First-principles data

## AgMgAsO4 (I-4)
r2SCAN results
maximum Pockels coefficient r$_{max}$: 3.69 pm/V
largest product of the cubed refractive index and the Pockels coefficient: 17.7 pm/V
largest n³r divided by the dielectric constant along the field: 2.34 pm/V

## BeSnAsP (#9)
r2SCAN results
maximum Pockels coefficient r$_{max}$: 1.35 pm/V
largest product of the cubed refractive index and the Pockels coefficient: 48.3 pm/V
largest n³r divided by the dielectric constant along the field: 3.86 pm/V

## Sr$_{3}$La$_{4}$O$_{9}$ (#9)
r2SCAN results
maximum Pockels coefficient r$_{max}$: 3.96 pm/V
largest product of the cubed refractive index and the Pockels coefficient: 34.2 pm/V
largest n³r divided by the dielectric constant along the field: 1.27 pm/V

## chalcopyrite LiGaTe$_{2}$
r2SCAN and r2SCAN+rVV10 results
maximum Pockels coefficient r$_{max}$: 5.19 pm/V
largest product of the cubed refractive index and the Pockels coefficient: 89.0 pm/V
largest n³r divided by the dielectric constant along the field: 9.95 pm/V